DFT results

r²SCAN+U predicts that U3O8 in Ama2 has a rigidity modulus of 52 GPa and a Young modulus of 140 GPa. As measured, U3O8 (Amm2) has a Young's modulus of 172.2 GPa (293 K).
r2SCAN gives GdPd2Pb in Fm-3m a rigidity modulus of 17 GPa and a Young modulus of 49 GPa.
PBE predicts that orthorhombic samarium cobaltate has a rigidity modulus of 85 GPa and a Young modulus of 221 GPa.
r2SCAN predicts that α-B2O3 in P3121 has a rigidity modulus of 51 GPa and a Young modulus of 114 GPa. Experimentally, B2O3 (amorphous) has a Young's modulus of 17.4 GPa (293 K). Experimentally, B2O3 (amorphous, glass) has a shear modulus of 6.55 GPa (298 K).
r2SCAN predicts that BaSrTa2O6 in Fm-3m has a rigidity modulus of 94.1 GPa and a Young modulus of 244 GPa.
r2SCAN gives Mo4Ni3Al5B4 in Pmmm a rigidity modulus of 122.9 GPa and a Young modulus of 310 GPa.
PBE predicts that CrV3N4 in P-6m2 (no spin) has a rigidity modulus of 259 GPa and a Young modulus of 619 GPa.
r2SCAN predicts that ThGeS in I4/mmm has a rigidity modulus of 62 GPa and a Young modulus of 156 GPa.
r2SCAN predicts that CaU4O13 in P-1 has a rigidity modulus of 39 GPa and a Young modulus of 97 GPa.
r2SCAN predicts that Li2CdSiO4 in P-42m has a rigidity modulus of 39 GPa and a Young modulus of 103 GPa.
r2SCAN predicts that NiZnB in Cmcm has a rigidity modulus of 80 GPa and a Young modulus of 206 GPa.
r²SCAN+rVV10 predicts that WO2I2 (tungsten(VI) dioxydiiodide) in Pnma has a rigidity modulus of 22 GPa and a Young modulus of 56 GPa.
r2SCAN predicts that GdCoO3 in Pnma has a rigidity modulus of 94.8 GPa and a Young modulus of 245 GPa.
r²SCAN+rVV10 predicts that RbNaAu2O4 in Cmmm has a rigidity modulus of 24 GPa and a Young modulus of 60 GPa.
r2SCAN gives EuPdGaSn in Cmc21 a rigidity modulus of 27 GPa and a Young modulus of 69 GPa.
r2SCAN gives YNi in I41/amd a rigidity modulus of 22 GPa and a Young modulus of 61 GPa.
r2SCAN gives Ir2Zn2In in P-3m1 a rigidity modulus of 41 GPa and a Young modulus of 111 GPa.
r2SCAN predicts that Ce2AlCrO6 in Fm-3m has a rigidity modulus of 129 GPa and a Young modulus of 321 GPa.
PBE predicts that NbMnP in Pnma (without spin polarization) has a rigidity modulus of 115 GPa and a Young modulus of 299 GPa.
r²SCAN+rVV10 gives BaSiF6 (barium silicofluoride) in R-3m a rigidity modulus of 31 GPa and a Young modulus of 81 GPa.
r²SCAN+rVV10 gives BaSbSe2I in Pnma a rigidity modulus of 14.5 GPa and a Young modulus of 37.4 GPa.
r²SCAN+rVV10 gives RbTlTe in P213 a rigidity modulus of 4 GPa and a Young modulus of 12 GPa.
r2SCAN predicts that EuRhSb in Pnma has a rigidity modulus of 36 GPa and a Young modulus of 95 GPa.
r²SCAN+rVV10 predicts that NaB3O5 (sodium triborate) in C2221 (without spin polarization) has a rigidity modulus of 36.6 GPa and a Young modulus of 96.2 GPa.
r²SCAN+rVV10 gives Na5LiBi2 in P4/nmm a rigidity modulus of 14 GPa and a Young modulus of 35 GPa.
r2SCAN predicts that Y2ThS4 in P4/mmm has a rigidity modulus of 47 GPa and a Young modulus of 121 GPa.
r2SCAN gives MnRhIr2Si2 in Pm a rigidity modulus of 64 GPa and a Young modulus of 173 GPa.
r2SCAN predicts that Ca2V2O7 (calcium pyrovanadate) in C2/m has a rigidity modulus of 32 GPa and a Young modulus of 84 GPa.
r²SCAN+rVV10 gives CsLiZn2Br6 in I4/mcm a rigidity modulus of 4.5 GPa and a Young modulus of 12 GPa.
PBE gives Nd2CoNiGa2 in Pmc21 a rigidity modulus of 34.9 GPa and a Young modulus of 92 GPa.
r²SCAN+rVV10 predicts that KZnBi in P63/mmc has a rigidity modulus of 18 GPa and a Young modulus of 43 GPa.
r2SCAN gives PbB6O4N4 in C2 a rigidity modulus of 41.4 GPa.